Calculated properties

PET-MAD-S 1.6 (machine-learned potential) run on K₂LiF₃ (space group C2/c, #15) (remark: doubtful: the cell and its end members may not have kept one structure) finished: energy of mixing from KF and LiF in the Fm-3m structure = 118.3 meV/atom